First-principles data

crystal	space group	case	functional	remark	result
orthorhombic CdBeS$_2$ (cadmium beryllium sulfide)	Pna2$_1$	Va$_{\mathrm{Cd}}$	r2SCAN with HSE06 band edges	further charges may be stable	zero phonon line (electron capture at charge -1) 2.22 eV; relaxation energy (electron capture at charge -1) 0.43 eV; mean phonon energy (electron capture at charge -1) 51 meV; lower bound on the Huang Rhys factor (electron capture at charge -1) 8.4; classical barrier to nonradiative capture (electron capture at charge -1) 1.87 eV; emission peak if radiative (electron capture at charge -1) 1.79 eV
AgScSe2	P-3m1	F on Se's site	r2SCAN with HSE06 band edges	-	zero phonon line (hole capture at charge -1) 0.97 eV; relaxation energy (hole capture at charge -1) 0.36 eV; mean phonon energy (hole capture at charge -1) 20 meV; lower bound on the Huang Rhys factor (hole capture at charge -1) 17.8; classical barrier to nonradiative capture (hole capture at charge -1) 0.25 eV; emission peak if radiative (hole capture at charge -1) 0.61 eV
rhombohedral K$_2$Zr(BO$_3$)$_2$	R$\bar{3}$m	Si$_{\mathrm{B}}$	r2SCAN with HSE06 band edges	further charges may be stable	zero phonon line (hole capture at charge -1) 3.03 eV; relaxation energy (hole capture at charge -1) 1.71 eV; mean phonon energy (hole capture at charge -1) 91 meV; lower bound on the Huang Rhys factor (hole capture at charge -1) 18.9; classical barrier to nonradiative capture (hole capture at charge -1) 0.26 eV; emission peak if radiative (hole capture at charge -1) 1.33 eV
triclinic Li$_8$Nb$_2$O$_9$ (lithium niobium oxide)	P$\bar{1}$	Li$_{\mathrm{i}}$	r2SCAN with HSE06 band edges	further charges may be stable	zero phonon line (hole capture at charge 0) 4.25 eV; relaxation energy (hole capture at charge 0) 0.92 eV; mean phonon energy (hole capture at charge 0) 89 meV; lower bound on the Huang Rhys factor (hole capture at charge 0) 10.3; classical barrier to nonradiative capture (hole capture at charge 0) 3.04 eV; emission peak if radiative (hole capture at charge 0) 3.34 eV
wolframite-type ScTaO$_4$	-	Sc$_{\mathrm{i}}$	HSE06	-	zero phonon line (hole capture at charge +2) 4.37 eV; relaxation energy (hole capture at charge +2) 0.69 eV; mean phonon energy (hole capture at charge +2) 73 meV; lower bound on the Huang Rhys factor (hole capture at charge +2) 9.5; classical barrier to nonradiative capture (hole capture at charge +2) 4.87 eV; emission peak if radiative (hole capture at charge +2) 3.68 eV
monoclinic Li$_2$O$_2$ (lithium oxide)	C2/m	F$_{\mathrm{O}}$	r2SCAN with HSE06 band edges	further charges may be stable	zero phonon line (electron capture at charge 0) 2.30 eV; relaxation energy (electron capture at charge 0) 1.16 eV; mean phonon energy (electron capture at charge 0) 67 meV; lower bound on the Huang Rhys factor (electron capture at charge 0) 17.2; classical barrier to nonradiative capture (electron capture at charge 0) 0.28 eV; emission peak if radiative (electron capture at charge 0) 1.14 eV
paraelectric BaAl$_2$O$_4$	-	Va$_{\mathrm{O}}$, Wyckoff position 2c at (1/3, 2/3, 0.25)	r2SCAN with HSE06 band edges	further charges may be stable; The perfect crystal gains by a distortion that a defect or a carrier set off in another calculation, so it is probably unstable at 0 K, and these numbers are for the undistorted form	zero phonon line (electron capture at charge +2) 2.90 eV; relaxation energy (electron capture at charge +2) 1.87 eV; mean phonon energy (electron capture at charge +2) 34 meV; lower bound on the Huang Rhys factor (electron capture at charge +2) 54.3; classical barrier to nonradiative capture (electron capture at charge +2) 0.14 eV; emission peak if radiative (electron capture at charge +2) 1.03 eV
GaAlSb2	R3m	O on Sb's site, site 3a at 0 0 0.12	r2SCAN+rVV10 with HSE06 band edges	further charges may be stable	zero phonon line (hole capture at charge 0) 0.56 eV; relaxation energy (hole capture at charge 0) 0.35 eV; mean phonon energy (hole capture at charge 0) 14 meV; lower bound on the Huang Rhys factor (hole capture at charge 0) 24.1; classical barrier to nonradiative capture (hole capture at charge 0) 0.03 eV
orthorhombic CsBF$_4$	Pnma	Si$_{\mathrm{B}}$	r2SCAN with HSE06 band edges	-	zero phonon line (hole capture at charge 0) 6.85 eV; relaxation energy (hole capture at charge 0) 3.60 eV; mean phonon energy (hole capture at charge 0) 47 meV; lower bound on the Huang Rhys factor (hole capture at charge 0) 75.9; classical barrier to nonradiative capture (hole capture at charge 0) 0.74 eV; emission peak if radiative (hole capture at charge 0) 3.25 eV
karrooite (MgTi$_2$O$_5$)	Cmcm	N$_{\mathrm{O}}$, crystallographic site 8f, atomic coordinates (0, 0.31, 0.06)	r2SCAN with HSE06 band edges	-	zero phonon line (electron capture at charge 0) 2.67 eV; relaxation energy (electron capture at charge 0) 1.18 eV; mean phonon energy (electron capture at charge 0) 65 meV; lower bound on the Huang Rhys factor (electron capture at charge 0) 18.1; classical barrier to nonradiative capture (electron capture at charge 0) 0.47 eV; emission peak if radiative (electron capture at charge 0) 1.49 eV
trigonal AlGeO$_3$	P$\bar{3}$1m	C$_{\mathrm{O}}$	r2SCAN with HSE06 band edges	-	zero phonon line (hole capture at charge -1) 3.15 eV; relaxation energy (hole capture at charge -1) 1.13 eV; mean phonon energy (hole capture at charge -1) 70 meV; lower bound on the Huang Rhys factor (hole capture at charge -1) 16.0; classical barrier to nonradiative capture (hole capture at charge -1) 0.90 eV; emission peak if radiative (hole capture at charge -1) 2.02 eV
4H-SiC	P6$_3$mc	C$_{\mathrm{i}}$	r2SCAN with HSE06 band edges	-	zero phonon line (hole capture at charge 0) 1.60 eV; relaxation energy (hole capture at charge 0) 0.47 eV; mean phonon energy (hole capture at charge 0) 110 meV; lower bound on the Huang Rhys factor (hole capture at charge 0) 4.3; classical barrier to nonradiative capture (hole capture at charge 0) 0.67 eV; emission peak if radiative (hole capture at charge 0) 1.12 eV
ZnMo2O7	P21	Cl on O's site, site 2a at 0.25 0.79 0.41	r2SCAN with HSE06 band edges	-	zero phonon line (hole capture at charge 0) 3.37 eV; relaxation energy (hole capture at charge 0) 0.88 eV; mean phonon energy (hole capture at charge 0) 82 meV; classical barrier to nonradiative capture (hole capture at charge 0) 1.76 eV; emission peak if radiative (hole capture at charge 0) 2.49 eV; emission width at 300 K (hole capture at charge 0) 0.66 eV
Cu2MgSiSeS3	Cm	Si vacancy	r2SCAN with HSE06 band edges	further charges may be stable	zero phonon line (hole capture at charge -2) 1.55 eV; relaxation energy (hole capture at charge -2) 0.11 eV; emission peak if radiative (hole capture at charge -2) 1.45 eV; emission width at 300 K (hole capture at charge -2) 0.17 eV
KInBr3	P-3	Br vacancy, site 6g at 0.09 0.39 0.12	r2SCAN+rVV10 with HSE06 band edges	-	zero phonon line (hole capture at charge -1) 2.20 eV; relaxation energy (hole capture at charge -1) 0.90 eV; mean phonon energy (hole capture at charge -1) 13 meV; lower bound on the Huang Rhys factor (hole capture at charge -1) 68.8; classical barrier to nonradiative capture (hole capture at charge -1) 0.47 eV; emission peak if radiative (hole capture at charge -1) 1.30 eV
CaB2C2	I4/mcm	B vacancy	r2SCAN with HSE06 band edges	further charges may be stable	zero phonon line (hole capture at charge +2) 0.65 eV; relaxation energy (hole capture at charge +2) 0.25 eV; mean phonon energy (hole capture at charge +2) 85 meV; lower bound on the Huang Rhys factor (hole capture at charge +2) 3.0; classical barrier to nonradiative capture (hole capture at charge +2) 0.16 eV; emission peak if radiative (hole capture at charge +2) 0.40 eV
PrHo3S6	P21/m	Mn on Ho's site, site 2e at 0.16 0.25 0.59	r2SCAN with HSE06 band edges	-	zero phonon line (electron capture at charge 0) 1.16 eV
maricite-type AgMgVO$_4$	-	Sr$_{\mathrm{Ag}}$	r2SCAN with HSE06 band edges	further charges may be stable	zero phonon line (hole capture at charge 0) 2.62 eV; relaxation energy (hole capture at charge 0) 0.90 eV; mean phonon energy (hole capture at charge 0) 72 meV; lower bound on the Huang Rhys factor (hole capture at charge 0) 12.5; classical barrier to nonradiative capture (hole capture at charge 0) 0.83 eV; emission peak if radiative (hole capture at charge 0) 1.73 eV
scrutinyite-type SnO$_2$	-	C$_{\mathrm{O}}$	r2SCAN with HSE06 band edges	further charges may be stable	zero phonon line (hole capture at charge +2) 1.64 eV; relaxation energy (hole capture at charge +2) 0.98 eV; mean phonon energy (hole capture at charge +2) 96 meV; lower bound on the Huang Rhys factor (hole capture at charge +2) 10.3
SrCa2Te3	Immm	Ca vacancy	r2SCAN+rVV10 with HSE06 band edges	-	zero phonon line (electron capture at charge -1) 1.77 eV; relaxation energy (electron capture at charge -1) 0.31 eV; mean phonon energy (electron capture at charge -1) 19 meV; lower bound on the Huang Rhys factor (electron capture at charge -1) 16.2; classical barrier to nonradiative capture (electron capture at charge -1) 1.72 eV; emission peak if radiative (electron capture at charge -1) 1.46 eV
orthorhombic InSbS$_3$	Pnma	H$_{\mathrm{i}}$	r2SCAN+rVV10 with HSE06 band edges	-	zero phonon line (hole capture at charge -1) 1.68 eV; relaxation energy (hole capture at charge -1) 1.32 eV
monoclinic InSbS	C2/m	H$_{\mathrm{i}}$	r2SCAN+rVV10 with HSE06 band edges	-	zero phonon line (electron capture at charge 0) 0.83 eV; relaxation energy (electron capture at charge 0) 0.75 eV
smirnite (Bi$_2$O$_2$(TeO$_3$))	-	N$_{\mathrm{O}}$, 8d site (0.43, 0.14, 0.21)	r2SCAN+rVV10 with HSE06 band edges	-	zero phonon line (electron capture at charge 0) 2.25 eV; relaxation energy (electron capture at charge 0) 0.72 eV; mean phonon energy (electron capture at charge 0) 48 meV; classical barrier to nonradiative capture (electron capture at charge 0) 0.82 eV; emission peak if radiative (electron capture at charge 0) 1.53 eV; emission width at 300 K (electron capture at charge 0) 0.51 eV
monoclinic BaAlNbO$_5$ (barium aluminum niobium oxide)	C2/c	Si$_{\mathrm{Al}}$	r2SCAN with HSE06 band edges	further charges may be stable	zero phonon line (hole capture at charge 0) 3.86 eV; relaxation energy (hole capture at charge 0) 0.72 eV; mean phonon energy (hole capture at charge 0) 91 meV; lower bound on the Huang Rhys factor (hole capture at charge 0) 7.9; classical barrier to nonradiative capture (hole capture at charge 0) 3.39 eV; emission peak if radiative (hole capture at charge 0) 3.13 eV
orthorhombic CaTi$_2$O$_5$ (calcium titanium oxide)	Pbam	Al$_{\mathrm{Ti}}$, crystallographic site 4e, x/a = 0, y/b = 0, z/c = 0.24	r2SCAN with HSE06 band edges	further charges may be stable	zero phonon line (electron capture at charge 0) 3.19 eV; relaxation energy (electron capture at charge 0) 1.25 eV; mean phonon energy (electron capture at charge 0) 58 meV; lower bound on the Huang Rhys factor (electron capture at charge 0) 21.6; classical barrier to nonradiative capture (electron capture at charge 0) 0.75 eV; emission peak if radiative (electron capture at charge 0) 1.94 eV
A-type La$_2$O$_3$	-	Co$_{\mathrm{La}}$	r2SCAN with HSE06 band edges	-	zero phonon line (electron capture at charge 0) 2.86 eV; relaxation energy (electron capture at charge 0) 1.05 eV; mean phonon energy (electron capture at charge 0) 64 meV; lower bound on the Huang Rhys factor (electron capture at charge 0) 16.4; classical barrier to nonradiative capture (electron capture at charge 0) 0.78 eV; emission peak if radiative (electron capture at charge 0) 1.81 eV
AgAlP2S6	Fdd2	Al vacancy	r2SCAN with HSE06 band edges	further charges may be stable	zero phonon line (electron capture at charge 0) 2.06 eV; relaxation energy (electron capture at charge 0) 0.40 eV; mean phonon energy (electron capture at charge 0) 44 meV; classical barrier to nonradiative capture (electron capture at charge 0) 1.74 eV; emission peak if radiative (electron capture at charge 0) 1.66 eV; emission width at 300 K (electron capture at charge 0) 0.38 eV
monoclinic K$_3$VO$_3$S	P2$_1$/m	Va$_{\mathrm{K}}$, crystallographic site 2e, x/a = 0.72, y/b = 0.25, z/c = 0.22	r2SCAN with HSE06 band edges	further charges may be stable	zero phonon line (electron capture at charge 0) 3.21 eV; relaxation energy (electron capture at charge 0) 0.75 eV; mean phonon energy (electron capture at charge 0) 49 meV; lower bound on the Huang Rhys factor (electron capture at charge 0) 15.2; classical barrier to nonradiative capture (electron capture at charge 0) 2.03 eV; emission peak if radiative (electron capture at charge 0) 2.46 eV
molybdenite (MoS$_2$)	P6$_3$/mmc	Zn$_{\mathrm{i}}$	HSE06	further charges may be stable	zero phonon line (electron capture at charge +2) 0.85 eV; relaxation energy (electron capture at charge +2) 0.03 eV; emission peak if radiative (electron capture at charge +2) 0.82 eV; emission width at 300 K (electron capture at charge +2) 0.09 eV
monoclinic K$_4$B$_{10}$O$_{15}$(OH)$_4$	C2/c	Pm$_{\mathrm{K}}$, crystallographic site 8f, atomic coordinates (0.22, 0.39, 0.35)	r2SCAN with HSE06 band edges	-	zero phonon line (hole capture at charge +1) 4.04 eV; relaxation energy (hole capture at charge +1) 1.54 eV; mean phonon energy (hole capture at charge +1) 99 meV; classical barrier to nonradiative capture (hole capture at charge +1) 1.02 eV; emission peak if radiative (hole capture at charge +1) 2.50 eV; emission width at 300 K (hole capture at charge +1) 0.94 eV
monoclinic Mg$_3$ZnO$_4$ (magnesium zinc oxide)	Cm	Va$_{\mathrm{Zn}}$	r2SCAN with HSE06 band edges	-	zero phonon line (electron capture at charge -1) 1.58 eV; relaxation energy (electron capture at charge -1) 0.85 eV; mean phonon energy (electron capture at charge -1) 61 meV; lower bound on the Huang Rhys factor (electron capture at charge -1) 14.0; classical barrier to nonradiative capture (electron capture at charge -1) 0.15 eV; emission peak if radiative (electron capture at charge -1) 0.72 eV
orthorhombic CdGaON	Pca2$_1$	Va$_{\mathrm{N}}$	r2SCAN with HSE06 band edges	further charges may be stable	zero phonon line (electron capture at charge +3) 0.92 eV; relaxation energy (electron capture at charge +3) 0.62 eV; mean phonon energy (electron capture at charge +3) 18 meV; lower bound on the Huang Rhys factor (electron capture at charge +3) 33.7; classical barrier to nonradiative capture (electron capture at charge +3) 0.04 eV